First-principles data

LuLa3Mg2O8 [#38]
functional: DFT (PBEsol)
unit-cell volume (28 atoms): 360.3 Å³

ScICl [#1]
functional: r2SCAN+D3(BJ)
unit cell volume: 351.2 Å³
number of atoms in the cell: 12
volume per atom: 29.27 Å³

cubic perovskite WLiO3 [#221]
functional: MACE-MPA-0 (machine-learned potential)
volume of the unit cell: 61.60 Å³
number of formula units Z: 1
volume per atom: 12.32 Å³

BaPdIn4 [Cmcm]
functional: r2SCAN meta-GGA
volume of the unit cell: 625.7 Å³
number of formula units Z: 4
volume per atom: 26.07 Å³